Simulation summary

Crystal, Space group, Theory, Remark, Result
CoGa8Sn7F40, C2, r²SCAN, -, unit cell volume (Z = 2) 1592 Å³; volume per atom 14.21 Å³
Ho3NiAl10, Pmmm, GGA-PBE, -, unit cell volume 274.4 Å³; number of formula units Z 1
Nb3WC4, Fmm2, GGA-PBEsol, -, unit cell volume 353.7 Å³; number of formula units Z 4
cadmium(II) telluride, P63/mmc, PET-OMat-S (machine-learned potential), -, unit cell volume 117.2 Å³; number of formula units Z 2
V2GeC, P63/mmc, r²SCAN, -, unit cell volume (8 atoms) 93.84 Å³
ureyite (NaCrSi2O6), -, r2SCAN+U, -, unit cell volume 420.4 Å³; number of atoms in the cell 40
Nb4CN3, R-3m, GGA-PBEsol, -, unit cell volume (hexagonal axes) 255.6 Å³; number of formula units Z 3; volume per atom 10.65 Å³
C2H10N2OTe3W, P21/c, rVV10, -, unit cell volume (Z = 4) 1092 Å³
In3NPSb, P3m1, LDA, -, unit cell volume 143.7 Å³; number of atoms in the cell 6
Na2ZnSnS4, I-42m, GGA-PBEsol, -, unit cell volume (16 atoms) 392.2 Å³; volume per atom 24.51 Å³
HfCuZn4, Cmmm, r²SCAN, -, unit cell volume (12 atoms) 178.2 Å³
Hf2ZrS6, C2/m, PBE+D3(BJ), -, unit cell volume (18 atoms) 388.9 Å³
Zr6Al2GaC3, C2/m, HSE06, -, unit cell volume 409.1 Å³; number of atoms in the cell 24
Y3PtIn5, P-62m, r²SCAN, -, unit cell volume (9 atoms) 216.4 Å³; volume per atom 24.04 Å³
MgGeAs2, I-42d, r²SCAN, -, unit cell volume (16 atoms) 394.6 Å³; volume per atom 24.66 Å³
Sr2Zn7, R-3m, r²SCAN, -, "unit cell volume (hexagonal axes, 54 atoms) 1055 Å³"
TiHfNbN3, P3m1, SCAN, -, unit cell volume (Z = 1) 63.78 Å³; volume per atom 10.63 Å³
Co3Ag2Ru3, P3m1, HSE06, not the ground state; doubtful, unit cell volume (8 atoms) 113.0 Å³
bismuth nickel oxide, R3c, GGA-PBE, -, "unit cell volume (hexagonal axes, Z = 6) 352.8 Å³"
Ru2Rh, Cmcm, r²SCAN, -, unit cell volume (12 atoms) 162.7 Å³
FeCo4PtNi6, Immm, GGA-PBEsol, -, unit cell volume 262.3 Å³; number of atoms in the cell 24; volume per atom 10.93 Å³
MoTeO6, P-1, r²SCAN, -, unit cell volume (Z = 4) 385.6 Å³
cesium tetrathioarsenate, I-43m, r2SCAN+rVV10, -, unit cell volume (16 atoms) 565.4 Å³; volume per atom 35.34 Å³
Cs2BiBr5, Pnma, r2SCAN+rVV10, -, unit cell volume 1183 Å³; number of formula units Z 4; volume per atom 36.96 Å³